r2SCAN meta-GGA predicts that CaAu3Ga [Pa-3] has a Drude plasma energy ħΩ_p of 2.59 eV, an RMS Fermi velocity of 4.09 ×10⁵ m/s and a λ × ρ0 of 31.8 ×10⁻¹⁶ Ω m².
r2SCAN meta-GGA gives CaLa2Cu [P4/mmm] a Drude plasma energy ħΩ_p of 3.10 eV, an RMS Fermi velocity of 3.64 ×10⁵ m/s, a λ × ρ0 of 20.5 ×10⁻¹⁶ Ω m², a lowest free-carrier plasma energy of 2.56 eV, a largest principal plasma frequency of 3.33 eV and a ρλ along the most favorable axis of 18.4 ×10⁻¹⁶ Ω m².
r2SCAN meta-GGA gives Ca2RhO4 [Cmmm] a Drude plasma energy ħΩ_p of 0.61 eV, an RMS Fermi velocity of 1.41 ×10⁵ m/s, a λ × ρ0 of 198 ×10⁻¹⁶ Ω m², a lowest free-carrier plasma energy of 0.23 eV, a largest principal plasma frequency of 0.99 eV and a ρλ along the most favorable axis of 82.0 ×10⁻¹⁶ Ω m².
r2SCAN meta-GGA predicts that NiPt6Cu [C2/m] has a Drude plasma energy ħΩ_p of 4.33 eV, an RMS Fermi velocity of 3.08 ×10⁵ m/s, a λ × ρ0 of 10.1 ×10⁻¹⁶ Ω m², a lowest free-carrier plasma energy of 4.25 eV, a largest principal plasma frequency of 4.41 eV and a ρλ along the most favorable axis of 9.43 ×10⁻¹⁶ Ω m².
r2SCAN meta-GGA predicts that Co2PtS4 [Fd-3m] has a Drude plasma energy ħΩ_p of 3.25 eV, an RMS Fermi velocity of 3.80 ×10⁵ m/s and a λ × ρ0 of 19.2 ×10⁻¹⁶ Ω m².
r2SCAN meta-GGA predicts that Ru2Sn3 [Pcca] has a Drude plasma energy ħΩ_p of 0.52 eV, an RMS Fermi velocity of 2.37 ×10⁵ m/s, a λ × ρ0 of 634 ×10⁻¹⁶ Ω m², a lowest free-carrier plasma energy of 0.43 eV, a largest principal plasma frequency of 0.65 eV and a ρλ along the most favorable axis of 562 ×10⁻¹⁶ Ω m².
r2SCAN meta-GGA gives Nb5Zn [P4/mmm] a Drude plasma energy ħΩ_p of 5.47 eV, an RMS Fermi velocity of 4.55 ×10⁵ m/s, a λ × ρ0 of 8.13 ×10⁻¹⁶ Ω m², a lowest free-carrier plasma energy of 4.21 eV, a largest principal plasma frequency of 6.00 eV and a ρλ along the most favorable axis of 6.77 ×10⁻¹⁶ Ω m².
r2SCAN meta-GGA predicts that HfFe4Sb [F-43m] has a Drude plasma energy ħΩ_p of 1.52 eV, an RMS Fermi velocity of 2.54 ×10⁵ m/s, a λ × ρ0 of 63.8 ×10⁻¹⁶ Ω m² and a transport spin polarisation of -5 %.